Calculated properties

Crystal, Symmetry, Method, Remark, Total magnetic moment [μB per formula unit]
Co3TeO6, P-1, PBE+U, -, 0.00
GdSeAt, Pmmn, r2SCAN+rVV10, -, 0.00
V6Co5Ir, Immm, DFT-r2SCAN, another spin order may be lower, 11.58
Ti12SiO4N12, I-43m, DFT-r2SCAN, -, 0.00
Zr2BeSi, P2_1/m, DFT-r2SCAN, -, 0.00
Co6PtNi2, P-3m1, DFT-PBEsol, another spin order may be lower, 11.43
Lu3Cr2Ge3, Cmcm, DFT-PBE, -, 0.00
Cs3MgH5, I4/mcm, DFT-r2SCAN, -, 0.00
Cs2FeP2O7, Cc, PBE+U, -, 0.00
KAg, Pm-3m, DFT-r2SCAN, -, 0.00
Sm2ZnAl, P4/mmm, DFT (LDA), another spin order may be lower, 11.90
AlTi2Nb2N5, I4/mmm, DFT-r2SCAN, -, 0.00
Pa2BeB10, Cmmm, DFT-r2SCAN, -, 0.00
Gd8CoHg3, P6_3mc, PBE+U, another spin order may be lower, 58.99
gillespite (BaFeSi4O10), -, rVV10, in its own antiferromagnetic order, 0.00
EuPdBi, P63mc, DFT-r2SCAN, -, 0.00